Calculated properties

* SrHgSi (P63/mmc): vdW-DF-cx lowest optical phonon at the zone centre (negative if imaginary) 39.26 cm⁻¹
* scandium vanadium telluride (Sc₂VTe₄) (Cm): r2SCAN+rVV10 gap slope with pressure -44.5 meV/GPa, calculated gap slope with log volume 2.22 eV, calculated least direct gap slope with log volume 2.07 eV, log moment slope with log volume 0.22, hydrostatic bulk modulus 49.9 GPa
* lead chromium fluoride (PbCrF₄) (I4/mcm): r2SCAN+U shifted to the HSE06 gap onset of direct absorption at 1 per μm 4.18 eV, calculated onset above band gap 0.85 eV, onset of direct absorption at 10 per μm 6.81 eV, direct absorption at 589 nm 0.00 per μm, efficiency of an ideal solar cell 0.5 μm thick by direct absorption 0.0 %
* BiNiAtO6 (P-31c): r2SCAN+U electron density of states mass 2.2 m_e, effective density of conduction states at 300 K 8.4e+19 per cm³, distance to the next conduction band of its spin 0.00 eV, hole mass 0.82 m_e, hole density of states mass 1.2 m_e, effective density of valence states at 300 K 3.3e+19 per cm³
* Sn₃Si₅GeC₃ (Cm), +3% biaxial strain in (001), no Poisson relaxation: r2SCAN lowest optical phonon at the zone centre (negative if imaginary) 103.4 cm⁻¹
* scheelite-type strontium chromate, Y_Sr center, at the defect's most favorable μ limit: r2SCAN with HSE06 band edges (remark: further charges may be stable) formation energy with Fermi level in mid gap -0.46 eV
* WCo₃ intermetallic (Pmmn), (001) facet, terminated by 2 Co over Co: r2SCAN moment within spheres of topmost atoms (Co) 1.67 μB
* thallium iron chloride (TlFe₂Cl₈) (C2/m): r2SCAN+U+rVV10 mean electron mass 5.90 m_e
* KPN₂ (I4̄2d): r2SCAN+SOC valence spin splitting 0.00 meV, conduction spin splitting 0.00 meV, conduction spin splitting coefficient α 0.06 eV Å
* Ba₂LaRh intermetallic (P4/nmm): r2SCAN states at the Fermi level per eV per atom of its element (Ba 5d) 0.69, states at the Fermi level per eV per atom of its element (La 5d) 0.50, states at the Fermi level per eV per atom of its element (La 4f) 0.051, states at the Fermi level per eV per atom of its element (Rh 4d) 0.12
* ZnTe (zinc telluride), Zn_Te center, at the defect's most favorable μ limit: r2SCAN+rVV10 with HSE06 band edges formation energy with Fermi level at valence band top (charge -4) 10.98 eV
* mercury cadmium oxide (HgCd₃O₄) (Pmn2₁): r2SCAN rms displacement along one axis at 298 K (Hg) 0.147 Å, rms displacement along one axis at 298 K (Cd) 0.125 Å, rms displacement along one axis at 298 K (O) 0.124 Å